Computed values

HSE06 run on tetragonal GeO2, As–Si defect pair (As_{Ge}–Si_{Ge}) finished: pairing energy (positive means attraction) for As_{Ge}^• + Si_{Ge}^× ⇌ (As_{Ge}-Si_{Ge})^• = 0.02 eV, pairing energy (positive means attraction) for As_{Ge}′ + Si_{Ge}^× ⇌ (As_{Ge}-Si_{Ge})′ = 0.22 eV
HSE06 run on diamond-cubic Ge in Fd-3m, Bi–vacancy defect pair (Bi_{Ge}–V_{Ge}) finished: pairing energy (positive means attraction) for Bi_{Ge}^• + V_{Ge}′ ⇌ (Bi_{Ge}-V_{Ge})^× = 1.48 eV, pairing energy (positive means attraction) for Bi_{Ge}^• + V_{Ge}′′ ⇌ (Bi_{Ge}-V_{Ge})′ = 1.62 eV, pairing energy (positive means attraction) for Bi_{Ge}^• + V_{Ge}′′′ ⇌ (Bi_{Ge}-V_{Ge})′′ = 1.84 eV, pairing energy (positive means attraction) for Bi_{Ge}^• + V_{Ge}′′′′ ⇌ (Bi_{Ge}-V_{Ge})′′′ = 1.99 eV
HSE06 run on hafnium zirconium oxide HfZrO4 in Pc, Ta–Y defect pair (Ta_{Hf}–Y_{Zr}), ordered alloy phase finished: pairing energy (positive means attraction) for EF = Ev + Eg/2 = 0.26 eV, pairing energy (positive means attraction) for neutral pair from neutral constituents = 4.31 eV
HSE06 run on wurtzite GaN in P63mc, Al on Ga's site next to P on N's site finished: pairing energy (positive means attraction) for Al_{Ga}^× + P_{N}^• ⇌ (Al_{Ga}-P_{N})^• = -0.20 eV, pairing energy (positive means attraction) for Al_{Ga}^× + P_{N}^× ⇌ (Al_{Ga}-P_{N})^× = -0.23 eV
HSE06 run on wurtzite AlN in P63mc, Zn–vacancy defect pair (Zn_{Al}–V_{N}) finished: pairing energy (positive means attraction) for Zn_{Al}^× + V_{N}^•• ⇌ (Zn_{Al}-V_{N})^•• = 2.52 eV, pairing energy (positive means attraction) for Zn_{Al}′ + V_{N}^•• ⇌ (Zn_{Al}-V_{N})^• = 2.04 eV, pairing energy (positive means attraction) for Zn_{Al}′ + V_{N}^• ⇌ (Zn_{Al}-V_{N})^× = 1.50 eV, pairing energy (positive means attraction) for Zn_{Al}′ + V_{N}^× ⇌ (Zn_{Al}-V_{N})′ = 0.86 eV, pairing energy (positive means attraction) for Zn_{Al}′ + V_{N}′ ⇌ (Zn_{Al}-V_{N})′′ = 0.19 eV
r²SCAN run on θ-Al2O3 in C2/m, Ga on Al's site next to a vacancy of Al finished: pairing energy (positive means attraction) for Ga_{Al}^× + V_{Al}^× ⇌ (Ga_{Al}-V_{Al})^× = -0.19 eV, pairing energy (positive means attraction) for Ga_{Al}^× + V_{Al}′ ⇌ (Ga_{Al}-V_{Al})′ = -0.14 eV, pairing energy (positive means attraction) for Ga_{Al}^× + V_{Al}′′ ⇌ (Ga_{Al}-V_{Al})′′ = 0.14 eV
HSE06 run on beta-Ga2O3, Cl–Hf defect pair (Cl_{O}–Hf_{Ga}) finished: pairing energy (positive means attraction) for Fermi level at the host's own trapped hole's level = -0.89 eV, pairing energy (positive means attraction) for EF = Ev + Eg/2 = -0.89 eV, pairing energy (positive means attraction) for n-type limit, EF = Ec = -0.89 eV, pairing energy (positive means attraction) for neutral pair from neutral constituents = -0.89 eV
HSE06 run on diamond (C), P–C defect pair (P_{C}–C_{i}) (remark: P_C–C_i(0) is lower with its parts further apart) finished: pairing energy (positive means attraction) for neutral pair from neutral constituents = 3.65 eV
PBE0 run on h-BN, Al–N defect pair (Al_{B}–N_{B}) (remark: some electrons of Al_B–N_B(-2) may be the host's own; the host may rearrange around Al_B–N_B(-2); some electrons of Al_B(-2) may be the host's own) finished: pairing energy (positive means attraction) for Al_{B}′′ + N_{B}^× ⇌ (Al_{B}-N_{B})′′ = 0.86 eV
HSE06 run on baddeleyite-type HfO2, Al–Mg defect pair (Al_{Hf}–Mg_{Hf}) finished: pairing energy (positive means attraction) for Al_{Hf}′ + Mg_{Hf}′′ ⇌ (Al_{Hf}-Mg_{Hf})′′′ = -0.18 eV
HSE06 run on zinc blende InP in F-43m, Cd–vacancy defect pair (Cd_{In}–V_{In}) (remark: Cd_In–v_In can rearrange into a lower defect; v_In can rearrange into a lower defect) finished: pairing energy (positive means attraction) for Cd_{In}′ + V_{In}′′ ⇌ (Cd_{In}-V_{In})′′′ = -0.36 eV
PBE0 run on InGaZnO4 in P2/m, Sn on Ga's site next to interstitial H, an ordered alloy finished: pairing energy (positive means attraction) for Sn_{Ga}^• + H_{i}^• ⇌ (Sn_{Ga}-H_{i})^•• = -0.45 eV
PBE0 run on wurtzite ZnO, Sn–vacancy defect pair (Sn_{Zn}–V_{O}) finished: pairing energy (positive means attraction) for Sn_{Zn}^•• + V_{O}^× ⇌ (Sn_{Zn}-V_{O})^•• = 1.09 eV
HSE06 run on bixbyite Sc2O3, Mg–vacancy defect pair (Mg_{Sc}–V_{Sc}) finished: pairing energy (positive means attraction) for neutral pair from neutral constituents = 1.00 eV
r²SCAN run on baddeleyite (ZrO2), Nb–vacancy defect pair (Nb_{Zr}–V_{Zr}) (remark: v_Zr can rearrange into a lower defect) finished: pairing energy (positive means attraction) for Nb_{Zr}^• + V_{Zr}′′′′ ⇌ (Nb_{Zr}-V_{Zr})′′′ = 1.15 eV, pairing energy (positive means attraction) for Nb_{Zr}^× + V_{Zr}′′′′ ⇌ (Nb_{Zr}-V_{Zr})′′′′ = 0.32 eV
HSE06 run on 4H-SiC in P63mc, B–vacancy defect pair (B_{Si}–V_{Si}) (remark: B_Si–v_Si(-4) may not be converged; B_Si–v_Si can rearrange into a lower defect; v_Si(-4) may not be converged; v_Si can rearrange into a lower defect) finished: pairing energy (positive means attraction) for n-type limit, EF = Ec = -0.88 eV
r²SCAN run on bixbyite In2O3, Mg–Zn defect pair (Mg_{In}–Zn_{In}) finished: pairing energy (positive means attraction) for Mg_{In}^× + Zn_{In}^× ⇌ (Mg_{In}-Zn_{In})^× = 0.72 eV, pairing energy (positive means attraction) for Mg_{In}′ + Zn_{In}′ ⇌ (Mg_{In}-Zn_{In})′′ = -0.38 eV
r²SCAN run on rutile SnO2, Nb–vacancy defect pair (Nb_{Sn}–V_{O}) finished: pairing energy (positive means attraction) for Nb_{Sn}^• + V_{O}^•• ⇌ (Nb_{Sn}-V_{O})^••• = -0.58 eV, pairing energy (positive means attraction) for Nb_{Sn}^• + V_{O}^× ⇌ (Nb_{Sn}-V_{O})^• = -0.29 eV
r²SCAN run on β-Si3N4 in P63/m, C on N's site next to P on Si's site finished: pairing energy (positive means attraction) for C_{N}^• + P_{Si}^• ⇌ (C_{N}-P_{Si})^•• = -0.26 eV, pairing energy (positive means attraction) for C_{N}^× + P_{Si}^• ⇌ (C_{N}-P_{Si})^• = 0.51 eV, pairing energy (positive means attraction) for C_{N}′ + P_{Si}^• ⇌ (C_{N}-P_{Si})^× = 1.53 eV, pairing energy (positive means attraction) for C_{N}′ + P_{Si}′ ⇌ (C_{N}-P_{Si})′′ = -0.03 eV
HSE06 run on wurtzite BeO in P63mc, F–Li defect pair (F_{O}–Li_{Be}) (remark: some electrons of F_O(-3) may be the host's own) finished: pairing energy (positive means attraction) for n-type limit, EF = Ec = -1.58 eV
PBE0 run on alpha-quartz SiO2 in P3221, C–Zr defect pair (C_{O}–Zr_{Si}) (remark: the host may rearrange around C_O–Zr_Si(+1)) finished: pairing energy (positive means attraction) for C_{O}^• + Zr_{Si}^× ⇌ (C_{O}-Zr_{Si})^• = 1.01 eV
HSE06 run on diamond cubic Si in Fd-3m, Bi–O defect pair (Bi_{Si}–O_{i}) finished: pairing energy (positive means attraction) for Bi_{Si}^• + O_{i}^× ⇌ (Bi_{Si}-O_{i})^• = -0.05 eV
r²SCAN run on HfSiO4 in I41/amd, F–P defect pair (F_{O}–P_{Si}) finished: pairing energy (positive means attraction) for F_{O}^• + P_{Si}^• ⇌ (F_{O}-P_{Si})^•• = -1.21 eV
HSE06 run on zircon-type ZrSiO4, vacancy–vacancy defect pair (V_{O}–V_{Si}) (remark: the host may rearrange around v_O–v_Si(+1); v_O–v_Si can rearrange into a lower defect; the host may rearrange around v_Si(-1); v_Si can rearrange into a lower defect) finished: pairing energy (positive means attraction) for V_{O}^•• + V_{Si}′ ⇌ (V_{O}-V_{Si})^• = 4.13 eV